With HSE06, we obtain for Ba6Na16N (space group Im-3m) a density of states within about 0.4 eV of the Fermi energy of 0.664 states/eV per atom.
With HSE06, we obtain for Hf6CuAg5 (space group Cmm2) a density of states within about 0.4 eV of the Fermi energy of 0.428 states/eV per atom.
With r²SCAN, we obtain for Mo substituting for V in VRuRhZn (space group F-43m) (1 in 8) a density of states within about 0.4 eV of the Fermi energy of 0.694 states/eV per atom.
With HSE06, we obtain for Co3Mn2Si (space group P63/mmc) a density of states within about 0.4 eV of the Fermi energy of 0.298 states/eV per atom, a spin polarisation of the electronic states near the Fermi level of -15.98 % and a maximum spin magnetic moment on a single atom of 4.129 Bohr magnetons.
With r²SCAN, we obtain for Pd substituting for Pt (next to 3 Al and 6 Hf) in HfPtAl (space group P-62m) (1 in 9) a density of states within about 0.4 eV of the Fermi energy of 0.309 states/eV per atom.
With r²SCAN, we obtain for SnAlZr10Sb4 (space group I422) a density of states within about 0.4 eV of the Fermi energy of 0.680 states/eV per atom.
With PBEsol, we obtain for IrTiSi (space group Pnma) (+1% uniaxial strain along [001]) a density of states within about 0.4 eV of the Fermi energy of 0.648 states/eV per atom, an E_strained − E_unstrained of 1.328 meV atom⁻¹ and a uniaxial normal stress (compression negative) of 3.016 GPa.
With SOGGA11, we obtain for D88 pentatitanium trisilicide a density of states within about 0.4 eV of the Fermi energy of 0.812 states/eV per atom.